When TiTaSi4 in F222 is calculated with SevenNet-l3i5 (machine-learned potential), the unit cell volume is 348.2 Å³ and the number of formula units Z is 4.